PbSe (#216); MACE-MPA-0 (machine-learned potential); volume of the unit cell 323.6 Å³; number of formula units Z 4
Mo2IrB2 (#127); DFT-PBEsol; volume of the unit cell 110.8 Å³; number of formula units Z 2; volume per atom 11.08 Å³
ordered PbSi0.5Ge2.5 (#8); DFT-r2SCAN; volume of the unit cell (16 atoms) 426.0 Å³
Zn2ScAl3O8 (#166); WC; volume of the unit cell (hexagonal axes, 42 atoms) 423.9 Å³; volume per atom 10.09 Å³